DFT results

Tl3Tb2HoTe6 (space group C2/m, monoclinic); r2SCAN+rVV10; shortest Ho–Te bond length: 3.07 Å; shortest Tb–Te bond length: 3.09 Å; shortest Tl–Te bond length: 3.42 Å
La2ZnGa (space group P4/mmm, tetragonal); DFT-r2SCAN; shortest La–Ga bond length: 3.25 Å; shortest La–Zn bond length: 3.28 Å
Cs2HgTe2 (space group I4/mmm); r2SCAN+rVV10; shortest Hg–Te bond length: 2.60 Å; shortest Cs–Te bond length: 3.77 Å
Pd9Ag2Sb (space group P4/mmm, tetragonal); DFT-r2SCAN; shortest Pd–Ag bond length: 2.77 Å; shortest Pd–Pd bond length: 2.78 Å; shortest Pd–Sb bond length: 2.78 Å
CuFe5O8 (space group F-43m, cubic); r2SCAN+U; shortest Fe–O bond length: 1.92 Å; shortest Cu–O bond length: 1.98 Å
Rb3CePr2S6 (space group C2/m, monoclinic); r2SCAN+rVV10; shortest Ce–S bond length: 2.88 Å; shortest Pr–S bond length: 2.89 Å; shortest Rb–S bond length: 3.34 Å
Y3ZrPd12 (space group P4/mmm, tetragonal); DFT-r2SCAN; shortest Pd–Pd bond length: 2.80 Å; shortest Zr–Pd bond length: 2.80 Å; shortest Y–Pd bond length: 2.88 Å
Sr12Zn6Al (space group Im-3); DFT-r2SCAN; shortest Zn–Zn bond length: 2.53 Å; shortest Sr–Zn bond length: 3.24 Å; shortest Sr–Al bond length: 3.88 Å